r2SCAN+U+rVV10 gives RuIrO5 (P21/c, No. 14) a unit cell volume (28 atoms) of 294.6 Å³.
HSE06+D3 gives In3Ga3SSe5 (Cm, No. 8) a unit cell volume of 652.0 Å³ and a number of atoms in the cell of 24.
r2SCAN gives GeO2 (I4/m, No. 87) a unit cell volume (Z = 8) of 272.4 Å³ and a volume per atom of 11.35 Å³.
AM05 gives LaY3O8 (Cm, No. 8) a unit cell volume of 317.2 Å³, a number of formula units Z of 2 and a volume per atom of 13.22 Å³.
r2SCAN predicts that Ni3TeO6 (Ia-3, No. 206) has a cell volume V (Z = 8) of 853.6 Å³.
r2SCAN predicts that LiMgBi (Cmmm, No. 65) has a unit cell volume of 362.8 Å³ and a number of atoms in the cell of 12.
r2SCAN gives Hf6PtSb2 (P-62m) a unit-cell volume of 190.5 Å³ and a number of atoms in the cell of 9.
PBEsol predicts that CsCl-type MgPd has a unit cell volume of 31.10 Å³ and a number of atoms in the cell of 2.
PET-MAD-S 1.6 (machine-learned potential) gives ordered CuInSe0.5S1.5 (C2, No. 5) a unit-cell volume of 351.8 Å³ and a number of atoms in the cell of 16.
LDA gives 6H-CdI2 (P-3m1, No. 164) a cell volume (Z = 3) of 295.6 Å³.
BLYP gives PbLaAgSeTe2 (Cmcm, No. 63) a cell volume V of 799.2 Å³ and a number of formula units Z of 4.
r2SCAN gives SnPb2O4 (Pmc21, No. 26) a unit-cell volume of 512.6 Å³, a number of atoms in the cell of 28 and a volume per atom of 18.31 Å³.
SCAN predicts that rock-salt CdO has a unit cell volume of 103.8 Å³, a number of atoms in the cell of 8 and a volume per atom of 12.98 Å³.
r2SCAN predicts that Zr3AlGe2Si3 (Cmcm, No. 63) has a volume of the conventional unit cell (36 atoms) of 627.5 Å³.
vdW-DF3-opt2 predicts that PtSe2I6 (P-1, No. 2) has a cell volume (Z = 1) of 319.6 Å³.
r2SCAN gives SrZrN2 (P63/mmc) a conventional cell volume of 115.8 Å³ and a number of formula units Z of 2.
r2SCAN gives Pt5AsSe3 (Pc) a conventional cell volume of 335.9 Å³, a number of formula units Z of 2 and a volume per atom of 18.66 Å³.
PBEsol gives MgInBr2Cl (P4/mmm, No. 123) a cell volume (5 atoms) of 134.7 Å³.
r2SCAN+U predicts that Fr3Pu2Cl8 (P-1, No. 2) has a unit cell volume (Z = 1) of 523.5 Å³ and a volume per atom of 40.27 Å³.
PET-OMAD-S (machine-learned potential) predicts that CdGaSbTe (R3m, No. 160) has a unit cell volume (hexagonal axes, 12 atoms) of 374.9 Å³.
PET-OMat-S (machine-learned potential) predicts that Nb4In3 (I4/mmm, No. 139) has a unit cell volume (Z = 2) of 282.9 Å³ and a volume per atom of 20.21 Å³.
r2SCAN+SOC gives AuAl (P4/nmm, No. 129) a unit cell volume (Z = 2) of 66.46 Å³ and a volume per atom of 16.61 Å³.
r2SCAN predicts that LiZnI6Br (P1) has a unit cell volume of 359.9 Å³ and a number of formula units Z of 1.
r2SCAN+rVV10 gives Cs4TlSbCl12 (I41/amd, No. 141) a volume of the conventional unit cell (Z = 4) of 2192 Å³.
PBEsol predicts that D022 VNi3 has a cell volume V (8 atoms) of 86.09 Å³.
PBEsol gives Ge3C (P-4m2, No. 115) a conventional cell volume (4 atoms) of 67.36 Å³.
PBE+D3 gives AlGaAs2 (P3m1, No. 156) a cell volume V of 94.45 Å³ and a number of formula units Z of 1.
MACE-MPA-0 (machine-learned potential) predicts that CoMg (P-6m2, No. 187) has a volume of the conventional unit cell (2 atoms) of 28.79 Å³ and a volume per atom of 14.39 Å³.
WC gives AgGaSe2 (P-4m2) a unit cell volume (4 atoms) of 98.04 Å³.
PBE+D3 predicts that zinc-blende AlAs (F-43m) has a volume of the conventional unit cell of 185.0 Å³ and a number of atoms in the cell of 8.
AM05 gives MgIrLi2 (I4/mmm, No. 139) a volume of the conventional unit cell (Z = 2) of 116.0 Å³.
rVV10 gives TcF6 (R-3, No. 148) a volume of the conventional unit cell (hexagonal axes, 21 atoms) of 284.8 Å³ and a volume per atom of 13.56 Å³.